| Compound | Space group | Theory | Result |
|---|---|---|---|
| Ba10HgO24PtV6 | No. 143 | r2SCAN+U | conventional cell volume 764.4 Å³; number of formula units Z 1; volume per atom 18.20 Å³ |
| Dion–Jacobson O10RbSr2Ta3 | - | DFT-r2SCAN | conventional cell volume (16 atoms) 235.8 Å³ |